First-principles data

[r2SCAN] Gd3AuO6 (P-1): heat capacity at 50 K and constant volume = 44 J/(mol K), heat capacity at 100 K and constant volume = 97 J/(mol K), heat capacity at 200 K and constant volume = 168 J/(mol K), heat capacity at 298 K and constant volume = 203 J/(mol K), heat capacity at 600 K and constant volume = 236 J/(mol K), heat capacity at 1000 K and constant volume = 244 J/(mol K)
[r2SCAN] MgRh2SnO6 (R3): heat capacity at 50 K and constant volume = 16 J/(mol K), heat capacity at 100 K and constant volume = 57 J/(mol K), heat capacity at 200 K and constant volume = 135 J/(mol K), heat capacity at 298 K and constant volume = 182 J/(mol K), heat capacity at 600 K and constant volume = 229 J/(mol K), heat capacity at 1000 K and constant volume = 242 J/(mol K)
[r2SCAN+U] Sr3AcMn2O8 (Amm2): heat capacity at 50 K and constant volume = 49 J/(mol K), heat capacity at 100 K and constant volume = 134 J/(mol K), heat capacity at 200 K and constant volume = 245 J/(mol K), heat capacity at 298 K and constant volume = 293 J/(mol K), heat capacity at 600 K and constant volume = 333 J/(mol K), heat capacity at 1000 K and constant volume = 343 J/(mol K)
[r2SCAN] Y2SiO4(CO3) (P-1): heat capacity at 50 K and constant volume = 21 J/(mol K), heat capacity at 100 K and constant volume = 70 J/(mol K), heat capacity at 200 K and constant volume = 140 J/(mol K), heat capacity at 298 K and constant volume = 179 J/(mol K), heat capacity at 600 K and constant volume = 235 J/(mol K), heat capacity at 1000 K and constant volume = 257 J/(mol K)
[r2SCAN] ZnH4C4O4 (C2/c): heat capacity at 50 K and constant volume = 36 J/(mol K), heat capacity at 100 K and constant volume = 72 J/(mol K), heat capacity at 200 K and constant volume = 113 J/(mol K), heat capacity at 298 K and constant volume = 146 J/(mol K), heat capacity at 600 K and constant volume = 218 J/(mol K), heat capacity at 1000 K and constant volume = 265 J/(mol K)
[r2SCAN+rVV10] diindium pentatelluride (In2Te5) (I4/m): heat capacity at 50 K and constant volume = 95.9 J/(mol K), heat capacity at 100 K and constant volume = 144.2 J/(mol K), heat capacity at 200 K and constant volume = 165.9 J/(mol K), heat capacity at 298 K and constant volume = 170.8 J/(mol K), heat capacity at 600 K and constant volume = 173.6 J/(mol K), heat capacity at 1000 K and constant volume = 174.3 J/(mol K)
[r2SCAN] ZnIn2SnP4 (I-42m): heat capacity at 50 K and constant volume = 53.6 J/(mol K), heat capacity at 100 K and constant volume = 104.0 J/(mol K), heat capacity at 200 K and constant volume = 160.0 J/(mol K), heat capacity at 298 K and constant volume = 179.2 J/(mol K), heat capacity at 600 K and constant volume = 194.4 J/(mol K), heat capacity at 1000 K and constant volume = 197.6 J/(mol K)
[r2SCAN] Cs3Rh2F9 (P63/mmc): heat capacity at 50 K and constant volume = 111 J/(mol K), heat capacity at 100 K and constant volume = 186 J/(mol K), heat capacity at 200 K and constant volume = 266 J/(mol K), heat capacity at 298 K and constant volume = 302 J/(mol K), heat capacity at 600 K and constant volume = 336 J/(mol K), heat capacity at 1000 K and constant volume = 344 J/(mol K)